First-principles data

CuMgRhF6 (space group P42nm) by r²SCAN => elastic stiffness C11 118 GPa, elastic stiffness C12 95.7 GPa, elastic stiffness C13 92.4 GPa, elastic stiffness C33 166 GPa, elastic stiffness C44 25.6 GPa, elastic stiffness C66 69.6 GPa
CrMnTlCl6 (space group P312, #149) by r2SCAN+U+rVV10 shifted to the HSE06 gap => long-wavelength index of refraction 1.89, high-frequency dielectric constant ε_∞ 3.56, refractive index at 589 nm 1.95, long-wavelength refractive-index anisotropy 0.019, birefringence value (Δn) at λ = 589 nm 0.026, Abbe number (ν_d) 17
Co3NiSi4 (space group R3) by r²SCAN => modulus of rigidity (G) 119 GPa, Young's modulus 307 GPa, Poisson's coefficient ν 0.29, mass density 6.79 g/cm^3, bulk modulus under hydrostatic loading 238 GPa, A_U 0.03
Cu7Zr2 (space group C2/m, #12) by r²SCAN => Fermi-level density of states 0.64 per eV per atom
In2Ca4N (space group I41/amd, #141), hole-type charge carriers by r2SCAN + spin-orbit coupling (remark: The undoped crystal's own electrons and holes change the coefficient by 10 μV/K or more up to 10²⁰ per cm³ at 300 K, up to 10²¹ at 600 K and up to 10²¹ at 900 K, and the second set's often at heavier doping and lower temperature too. Those values hang on the overlap, and on giving electrons and holes the same relaxation time. r2SCAN can close a real gap. HSE06 gives these bands no gap) => thermopower at 600 K for a doping level of 1e+18 cm⁻³ 22 uV/K, thermopower at 600 K for a doping level of 1e+19 cm⁻³ 22 uV/K, thermopower at 600 K for a doping level of 1e+20 cm⁻³ 22 uV/K, thermopower at 600 K for a doping level of 1e+21 cm⁻³ 22 uV/K
Al4CdP4Te (space group R3m, #160) by GGA-PBEsol => cell volume per atom 22.6 Å³/atom
α-quartz SiO2, magnesium–copper defect pair (Mg_Si–Cu_i) by HSE (remark: the host may rearrange around Mg_Si–Cu_i(-3); Mg_Si–Cu_i(-3) may not be converged; Mg_Si–Cu_i can rearrange into a lower defect) => (-/3-) transition level above the valence band 7.55 eV, (-/3-) transition level below the conduction band 0.24 eV
VKRb2F6 (space group P-1, #2) by HSE => computed minimum direct band gap 3.72 eV